Computed values

[MS2] cubic Hg2Ge (Fm-3m): unit cell volume = 282.1 Å³, number of atoms in the cell = 12
[DFT (PBEsol)] SrPbO2 (Pma2): unit cell volume (8 atoms) = 139.0 Å³